Q: What does r2SCAN give for Cu3Ag2Ga8 (P2/m)?
A: The unscreened Drude plasma frequency ħω_p is 6.57 eV, the minimum unscreened plasma energy over polarizations is 6.02 eV, the lowest bulk plasmon energy is 13.68 eV, the −ε1/ε2 at 633 nm is 0.78, the solar absorptivity of the opaque material is 23 % and the fraction of daylight transmitted by a 10-nm-thick film is 14 %.

Task: estimate the r2SCAN result for TaRu2P (Cmcm).
Answer: unscreened Drude plasma frequency ħω_p 2.94 eV, minimum unscreened plasma energy over polarizations 2.32 eV, solar absorptivity of the opaque material 41 %, fraction of daylight transmitted by a 10-nm-thick film 16 %, hyperbolic window width 0.00 eV and avg. Im ε_inter for λ from 800 to 2500 nm 42

Q: What does r2SCAN give for K3Ag (Fm-3m)?
A: The unscreened Drude plasma frequency ħω_p is 2.89 eV, the lowest bulk plasmon energy is 4.43 eV, the width Δ(ħω) of the transparency band above the plasmon is 0.70 eV, the −ε1/ε2 at 633 nm is 2.9, the solar absorptivity of the opaque material is 33 % and the fraction of daylight transmitted by a 10-nm-thick film is 77 %.

Q: What does r2SCAN give for Sc4MgPtCu2 (R-3m)?
A: The unscreened Drude plasma frequency ħω_p is 3.39 eV, the minimum unscreened plasma energy over polarizations is 3.08 eV, the lowest bulk plasmon energy is 12.93 eV, the −ε1/ε2 at 633 nm is 0.19, the solar absorptivity of the opaque material is 42 % and the fraction of daylight transmitted by a 10-nm-thick film is 35 %.

Q: What does r2SCAN+rVV10 give for La3ScSe4 (Cmmm)?
A: The unscreened Drude plasma frequency ħω_p is 4.80 eV, the minimum unscreened plasma energy over polarizations is 4.61 eV, the lowest bulk plasmon energy is 11.39 eV, the −ε1/ε2 at 633 nm is 0.67, the solar absorptivity of the opaque material is 43 % and the fraction of daylight transmitted by a 10-nm-thick film is 74 %.

Q: What does r2SCAN give for Ti3Nb2Ge3 (P63/mcm)?
A: The unscreened Drude plasma frequency ħω_p is 2.62 eV, the minimum unscreened plasma energy over polarizations is 1.85 eV, the lowest bulk plasmon energy is 19.02 eV, the solar absorptivity of the opaque material is 44 %, the fraction of daylight transmitted by a 10-nm-thick film is 24 % and the hyperbolic window width is 0.00 eV.

Q: What does r2SCAN+rVV10 give for Sr3P (R-3m)?
A: The unscreened Drude plasma frequency ħω_p is 1.83 eV, the minimum unscreened plasma energy over polarizations is 1.22 eV, the lowest bulk plasmon energy is 9.32 eV, the solar absorptivity of the opaque material is 62 %, the fraction of daylight transmitted by a 10-nm-thick film is 64 % and the hyperbolic window width is 0.00 eV.

Task: estimate the r2SCAN result for NbPt3Al2 (P4/mmm).
Answer: unscreened Drude plasma frequency ħω_p 5.51 eV, minimum unscreened plasma energy over polarizations 5.32 eV, lowest bulk plasmon energy 16.91 eV, −ε1/ε2 at 633 nm 0.05, solar absorptivity of the opaque material 39 % and fraction of daylight transmitted by a 10-nm-thick film 26 %

Q: What does r2SCAN give for ZrCuAl (P-62m)?
A: The unscreened Drude plasma frequency ħω_p is 1.95 eV, the lowest bulk plasmon energy is 15.94 eV, the solar absorptivity of the opaque material is 42 %, the fraction of daylight transmitted by a 10-nm-thick film is 20 %, the hyperbolic window width is 0.00 eV and the avg. Im ε_inter for λ from 800 to 2500 nm is 42.

Task: estimate the r2SCAN result for TaPt2Zn (P4/mmm).
Answer: unscreened Drude plasma frequency ħω_p 5.90 eV, minimum unscreened plasma energy over polarizations 5.78 eV, lowest bulk plasmon energy 18.11 eV, −ε1/ε2 at 633 nm 0.09, solar absorptivity of the opaque material 39 % and fraction of daylight transmitted by a 10-nm-thick film 21 %

Q: What does r2SCAN give for hexagonal ZrP?
A: The unscreened Drude plasma frequency ħω_p is 3.25 eV, the minimum unscreened plasma energy over polarizations is 2.49 eV, the lowest bulk plasmon energy is 18.91 eV, the −ε1/ε2 at 633 nm is 0.14, the solar absorptivity of the opaque material is 45 % and the fraction of daylight transmitted by a 10-nm-thick film is 29 %.

Q: What does r2SCAN give for LaIrAl (Pnma)?
A: The unscreened Drude plasma frequency ħω_p is 3.63 eV, the minimum unscreened plasma energy over polarizations is 2.50 eV, the lowest bulk plasmon energy is 14.11 eV, the −ε1/ε2 at 633 nm is 0.04, the solar absorptivity of the opaque material is 42 % and the fraction of daylight transmitted by a 10-nm-thick film is 26 %.

Task: estimate the r2SCAN result for Pt4Cu3 (R3).
Answer: unscreened Drude plasma frequency ħω_p 2.99 eV, minimum unscreened plasma energy over polarizations 2.70 eV, −ε1/ε2 at 633 nm 0.65, solar absorptivity of the opaque material 29 %, fraction of daylight transmitted by a 10-nm-thick film 19 % and hyperbolic window width 0.00 eV

Task: estimate the r2SCAN result for BaSr2Ag6 (P6/mmm).
Answer: unscreened Drude plasma frequency ħω_p 4.58 eV, minimum unscreened plasma energy over polarizations 3.80 eV, lowest bulk plasmon energy 8.00 eV, −ε1/ε2 at 633 nm 0.67, solar absorptivity of the opaque material 38 % and fraction of daylight transmitted by a 10-nm-thick film 40 %

Task: estimate the r2SCAN result for CaMgCu2 (R-3m).
Answer: unscreened Drude plasma frequency ħω_p 6.33 eV, minimum unscreened plasma energy over polarizations 4.65 eV, lowest bulk plasmon energy 10.39 eV, −ε1/ε2 at 633 nm 2.0, solar absorptivity of the opaque material 23 % and fraction of daylight transmitted by a 10-nm-thick film 52 %

Task: estimate the r2SCAN result for CaAg4Sb2 (R-3m).
Answer: unscreened Drude plasma frequency ħω_p 2.51 eV, minimum unscreened plasma energy over polarizations 2.44 eV, lowest bulk plasmon energy 10.92 eV, solar absorptivity of the opaque material 54 %, fraction of daylight transmitted by a 10-nm-thick film 19 % and hyperbolic window width 0.00 eV